## ordered Ga₀.₈Al₀.₂As₀.₈Sb₀.₂ (Imm2)
GGA-PBE results
unit cell volume: 497.8 Å³
number of atoms in the cell: 20

## PdAu₈ intermetallic (I4/mmm)
EAM (force field) results
unit cell volume (18 atoms): 300.9 Å³
volume per atom: 16.72 Å³

## tetragonal tin monoxide
LDA results
unit cell volume (4 atoms): 65.87 Å³

## lithium vanadium nitride LiVN₂ (Pna2₁)
r²SCAN results
unit cell volume: 179.0 Å³
number of formula units Z: 4

## magnesium tantalum platinum silicide Mg₂TaPt₄Si₃ (P-4m2)
r²SCAN results
unit cell volume (Z = 1): 168.9 Å³

## lead mercury fluoride PbHgF₄ (P4/mmm)
r2SCAN+rVV10 results
unit cell volume (Z = 1): 92.34 Å³
volume per atom: 15.39 Å³

## AuIn (Pm-3m)
GGA-PBEsol results
unit cell volume: 40.10 Å³
number of atoms in the cell: 2

## Ni₂PCl (P-4m2)
WC results
unit cell volume: 59.04 Å³
number of atoms in the cell: 4

## K2Fe3S4 (Ibam)
r²SCAN results
unit cell volume (Z = 4): 769.7 Å³
volume per atom: 21.38 Å³

## GeNb₃S₆ (R-3c)
r2SCAN+rVV10 results
unit cell volume (hexagonal axes, Z = 6): 1170 Å³

## ZrCuZn₂ intermetallic (Cmcm)
r²SCAN results
unit cell volume (16 atoms): 246.2 Å³
volume per atom: 15.39 Å³

## L12 Au₃Ni
GGA-PBEsol results
unit cell volume: 62.61 Å³
number of atoms in the cell: 4
volume per atom: 15.65 Å³

## lead beryllium germanide PbBe₂Ge₂ (P4/nmm)
PET-OMAD-S (machine-learned potential) results
unit cell volume (Z = 2): 166.8 Å³
volume per atom: 16.68 Å³

## ordered Ba₀.₅Sr₀.₅Al₂O₄ (P-31m)
HSE results
unit cell volume: 190.2 Å³
number of atoms in the cell: 14

## tin magnesium selenide SnMgSe₂ (R-3m)
GGA-PBE results
unit cell volume (hexagonal axes): 301.0 Å³
number of formula units Z: 3

## NpAu2Si2 (I4/mmm)
LDA results
unit cell volume: 175.1 Å³
number of formula units Z: 2

## ordered Hg₀.₅Zn₀.₅Se₀.₂₅S₀.₂₅Te₀.₅ (P3m1)
optB88-vdW+U results
unit cell volume (8 atoms): 229.9 Å³

## sodium thallium antimonide Na₃Tl₅Sb (P6₃/mcm)
r²SCAN results
unit cell volume: 505.3 Å³
number of atoms in the cell: 18

## GdAuIn intermetallic (P-62m)
CHGNet 0.3.0 (machine-learned potential) results
unit cell volume: 215.3 Å³
number of formula units Z: 3

## Sr₂CoZnO₂Te₂ (P3m1)
r²SCAN results
unit cell volume (Z = 1): 185.7 Å³

## KNa₄CuO₂Se (P4/mmm)
r²SCAN results
unit cell volume: 186.1 Å³
number of atoms in the cell: 9

## scandium gallium aluminum oxide ScGaAl₂O₆ (R3)
r²SCAN results
unit cell volume (hexagonal axes): 286.2 Å³
number of formula units Z: 3

## FePd₂ intermetallic (Fddd)
r²SCAN results
unit cell volume: 345.1 Å³
number of atoms in the cell: 24
volume per atom: 14.38 Å³

## CaCu₄In intermetallic (F-43m)
r²SCAN results
unit cell volume (Z = 4): 371.0 Å³

## CaIrAl₆ intermetallic (P4/mmm)
r²SCAN results
unit cell volume (Z = 1): 153.8 Å³

## PbGe₂C (R3m)
PET-MAD-S 1.6 (machine-learned potential) results
unit cell volume (hexagonal axes): 251.5 Å³
number of formula units Z: 3

## manganese antimonide (MnSb) (P6₃/mmc)
GGA-PBEsol results
unit cell volume (Z = 2): 75.13 Å³

## chromium cobalt boride Cr₂CoB₂ (P4/mbm)
r²SCAN results
unit cell volume: 89.50 Å³
number of formula units Z: 2

## CaCoGe (Pnma)
r²SCAN results
unit cell volume (Z = 4): 220.7 Å³

## CaY₄Si₃O₁₃ (P6₃)
r²SCAN results
unit cell volume (Z = 2): 513.7 Å³

## RhPdZnGa intermetallic (Cmm2)
HSE results
unit cell volume: 110.7 Å³
number of formula units Z: 2

## Ca3TlN (Pm-3m)
GGA-PBE results
unit cell volume: 121.1 Å³
number of formula units Z: 1